{"formula": "trigonal PbUHfO6", "sg": "P-31c", "xc": "r²SCAN", "Hf NQCC (absolute value) [MHz]": 714, "frequency of the uppermost Hf NQR line [MHz]": 153, "EFG tensor eigenvalue Vzz for O [×10²¹ V/m²]": -1.55, "ηQ(O)": 0.76, "O NQCC (absolute value) [MHz]": 0.959, "frequency of the uppermost O NQR line [MHz]": 0.264}
{"formula": "hexagonal Sn5Sb", "sg": "P6/mmm", "xc": "r²SCAN", "EFG tensor eigenvalue Vzz for Sb [×10²¹ V/m²]": -11.2, "ηQ(Sb)": 0.00, "Sb NQCC (absolute value) [MHz]": 146, "frequency of the uppermost Sb NQR line [MHz]": 43.9}
{"formula": "V3Si contact on Si(110), with interfacial Zn", "xc": "r²SCAN", "interfacial energy σ [J/m2]": 0.76}
{"formula": "cubic perovskite SrTiO3", "case": "interstitial hydrogen atom, optimal growth conditions for forming the defect", "xc": "r2SCAN with HSE06 band edges", "remark": "The perfect crystal gains by a distortion that a defect or a carrier set off in another calculation, so it is probably unstable at 0 K, and these numbers are for the undistorted form", "formation energy ΔEf with the Fermi level at the center of the bandgap [eV]": 0.37}
{"formula": "orthorhombic Zr3CoN", "sg": "Cmcm", "xc": "r²SCAN", "N NQCC (absolute value) [MHz]": 0.245, "frequency of the uppermost N NQR line [MHz]": 0.196}
{"formula": "orthorhombic Mn2CoAl2B2", "sg": "Cmmm", "xc": "r²SCAN", "modulus of elasticity in shear [GPa]": 137, "Young's modulus [GPa]": 313}
{"formula": "trigonal Sc2TaC2N", "sg": "P-3m1", "xc": "r²SCAN", "magnetization M [Bohr magnetons per atom]": 0.00}
{"formula": "CoFe5(PO4)6", "sg": "R3", "xc": "r2SCAN+U shifted to the HSE06 gap", "direct optical absorption onset E_onset at 1 μm⁻¹ [eV]": 2.99, "theoretical absorption threshold measured from the band-gap energy [eV]": 0.05, "direct optical absorption onset E_onset at 10 μm⁻¹ [eV]": 3.11, "absorption coefficient at 589 nm from direct transitions [per μm]": 0.00, "photovoltaic efficiency limit of a 0.5 μm film from direct optical transitions [%]": 4.6}
{"formula": "Ca2NpMoO6", "sg": "P21/c", "xc": "r2SCAN+U", "formation energy [eV per atom]": -3.09}
{"formula": "monoclinic Na2Ti4O9", "sg": "P2_1/m", "xc": "r²SCAN", "K0 [GPa]": 80}
{"formula": "Ga2OF4", "sg": "P21/c", "case": "(001) surface", "xc": "r²SCAN", "E_vac − E_VBM [eV]": 7.44}
{"formula": "cubic antiperovskite Ca3GeO", "sg": "Pm-3m", "case": "native calcium interstitial", "xc": "r2SCAN with HSE06 band edges", "remark": "further charges may be stable", "no. of unpaired electrons for defect charge +2": 0.00, "no. of unpaired electrons for defect charge +1": 1}
{"formula": "trigonal Cu3In2", "sg": "P-3m1", "xc": "GGA-PBEsol", "remark": "without LO-TO splitting", "highest optical phonon frequency at Γ [cm^-1]": 203}
{"formula": "monoclinic Re(NH3)2O(OH)2·2H2O", "sg": "P2_1/c", "xc": "r2SCAN+rVV10", "formation energy [eV per atom]": -0.85}
{"formula": "trigonal Ru3P2", "sg": "P-3m1", "case": "99Ru Mössbauer effect", "xc": "r²SCAN", "mean isomer shift δ with respect to metallic ruthenium [mm/s]": -0.50}
{"formula": "tetragonal Mn6GeSi", "sg": "P4/mmm", "xc": "r²SCAN", "K0 [GPa]": 88}
{"formula": "tetragonal MgSnN2", "sg": "I-42d", "case": "nitrogen vacancy", "xc": "DD-RSH-CAM", "(2+/3+) charge transition level above the VBM [eV]": 0.40, "(2+/3+) charge transition level below the CBM [eV]": 2.17, "(1+/2+) charge transition level above the VBM [eV]": 0.53, "(1+/2+) charge transition level below the CBM [eV]": 2.04, "(0/1+) charge transition level above the VBM [eV]": 2.55, "(0/1+) charge transition level below the CBM [eV]": 0.03}
{"formula": "rhombohedral Y3ScO6", "sg": "R-3", "xc": "r²SCAN", "root-mean-square displacement of yttrium along the c axis at 298 K [angstrom]": 0.066, "298 K rms displacement ⟨u_⊥c²⟩^(1/2) of yttrium atoms [angstrom]": 0.061, "root-mean-square displacement of scandium along the c axis at 298 K [angstrom]": 0.067, "298 K rms displacement ⟨u_⊥c²⟩^(1/2) of scandium atoms [angstrom]": 0.064, "root-mean-square displacement of oxygen along the c axis at 298 K [angstrom]": 0.080, "298 K rms displacement ⟨u_⊥c²⟩^(1/2) of oxygen atoms [angstrom]": 0.073}
{"formula": "Ti2CoN", "sg": "Cmcm", "xc": "GGA-PBEsol", "formation energy [eV per atom]": -1.09}
{"formula": "cubic Cr4SiSe8", "sg": "F-43m", "xc": "r2SCAN+U", "crystallographic density Dx [g cm⁻³]": 5.05, "energy above the lowest-energy combination of other phases [meV atom⁻¹]": 41}
{"formula": "hexagonal ZrNiCuAl", "sg": "P6_3mc", "xc": "rVV10", "formation energy [eV per atom]": -0.49}
{"formula": "monoclinic LaAlTe3", "sg": "C2/m", "xc": "r2SCAN+rVV10", "avg. Bader charge (La) [e]": 1.75, "avg. Bader charge (Al) [e]": 1.99, "avg. Bader charge (Te) [e]": -1.25}
{"formula": "tetragonal BaSnP2", "sg": "I-42d", "xc": "r2SCAN+rVV10", "me* (∥ ab) [m_0]": 0.45, "effective electron mass in the c direction [m_0]": 0.83}
{"formula": "hexagonal Mg3BN3", "case": "-1.5% (0001) biaxial strain", "xc": "HSE", "remark": "without LO-TO splitting", "highest optical phonon frequency at Γ [cm^-1]": 1886}